At the phonons alone in r2SCAN, at 300 K level, Ca2 Li1 N2 Pt1 [Pmmm, no. 47] shows a r2SCAN electron mean free path at 300 K of 64.4 nm.

According to phonons alone in r2SCAN, at 300 K, C15 CaPt2 [Fd-3m] has a r2SCAN electron mean free path at 300 K of 5.2 nm.

According to phonons alone in r2SCAN, at 300 K, AuCu3-type LuPd$_{3}$ has a r2SCAN electron mean free path at 300 K of 21.4 nm.

At the phonons alone in r2SCAN, at 300 K level, Sc3BSb [Pm-3m] shows a r2SCAN electron mean free path at 300 K of 5.7 nm.

At the phonons alone in r2SCAN, at 300 K level, In2 Mg1 [P$\bar{3}$m1, no. 164] shows a r2SCAN electron mean free path at 300 K of 8.8 nm.

At the phonons alone in r2SCAN, at 300 K level, Ba1 Co2 Ga3 In6 [P6/mmm, no. 191] shows a r2SCAN electron mean free path at 300 K of 19.4 nm.

At the phonons alone in r2SCAN, at 300 K level, Be1 Zn1 Zr1 [P6$_{3}$mc, no. 186] shows a r2SCAN electron mean free path at 300 K of 9.6 nm.

At the phonons alone in r2SCAN, at 300 K level, As1 C1 Ta2 [P6$_{3}$/mmc, no. 194] shows a r2SCAN electron mean free path at 300 K of 7.9 nm.

At the phonons alone in r2SCAN, at 300 K level, NiAs-type AlP shows a r2SCAN electron mean free path at 300 K of 14.4 nm.

According to phonons alone in r2SCAN, at 300 K, β-Ta2H [C222] has a r2SCAN electron mean free path at 300 K of 9.1 nm.

At the phonons alone in r2SCAN, at 300 K level, Lu1 S2 Y1 [R$\bar{3}$m, no. 166] shows a r2SCAN electron mean free path at 300 K of 4.0 nm.

According to phonons alone in r2SCAN, at 300 K, H4 Mo1 Nb1 [P4/mmm, no. 123] has a r2SCAN electron mean free path at 300 K of 5.6 nm.

According to phonons alone in r2SCAN, at 300 K, Au1 Pd1 [R$\bar{3}$m, no. 166] has a r2SCAN electron mean free path at 300 K of 35.2 nm.

At the phonons alone in r2SCAN, at 300 K level, Au1 Sn1 Y1 [P6$_{3}$mc, no. 186] shows a r2SCAN electron mean free path at 300 K of 44.5 nm.

According to phonons alone in r2SCAN, at 300 K, SrRhH3 [Pm-3m] has a r2SCAN electron mean free path at 300 K of 60.3 nm.

According to phonons alone in r2SCAN, at 300 K, Heusler ScPd$_{2}$In has a r2SCAN electron mean free path at 300 K of 6.6 nm.